Calculated properties

At the r²SCAN level, BaPt3Si [No. 99] shows a reflectance (450 nm) of 48 %, a reflectance (550 nm) of 51 %, a reflectance (633 nm) of 54 % and a reflectance (650 nm) of 54 %.